Calculated properties

[HSE] LiSr4B3N6 (Im-3m): volume of the conventional unit cell = 413.5 Å³, number of formula units Z = 2, volume per atom = 14.77 Å³
[MACE-MPA-0 (machine-learned potential)] CoMnPr (Ima2) (remark: doubtful: it relaxed to a cell whose proportions differ from the given one's by over 8%): unit cell volume = 212.9 Å³, number of atoms in the cell = 12
[r²SCAN] Pb3SSeTe (P3m1): unit cell volume (Z = 1) = 235.3 Å³, volume per atom = 39.21 Å³
[GGA-PBEsol] GaIn3N4 (I-42m): unit-cell volume = 230.2 Å³, number of formula units Z = 2
[HSE] Ga2MgSiAs4 (Fmm2): volume of the conventional unit cell (Z = 4) = 740.6 Å³
[r²SCAN] Ti5NbRu6 (Immm): volume of the conventional unit cell = 351.4 Å³, number of atoms in the cell = 24
[r²SCAN] spodumene (AlLiSi2O6): volume of the conventional unit cell (Z = 4) = 389.2 Å³
[GGA-PBEsol] Bi2PbMg (P4/mmm): unit cell volume (Z = 1) = 112.8 Å³